Calculated properties

r²SCAN+rVV10 run on YInSe3 (R3m) finished: ω_max = 267 cm^-1, ωLO,max at Γ = 267 cm^-1, first moment of the normalized phonon density of states = 138 cm^-1, Debye characteristic temperature from the first moment of the phonon spectrum = 264 K, maximum phonon gap width Δω_max = 21 cm^-1, phonon zero-point energy EZP = 25.6 meV atom⁻¹
r²SCAN+rVV10 run on AsSeI (P21/c) finished: ω_max = 268 cm^-1, ωLO,max at Γ = 268 cm^-1, first moment of the normalized phonon density of states = 120 cm^-1, Debye characteristic temperature from the first moment of the phonon spectrum = 231 K, maximum phonon gap width Δω_max = 21 cm^-1, phonon zero-point energy EZP = 22.4 meV atom⁻¹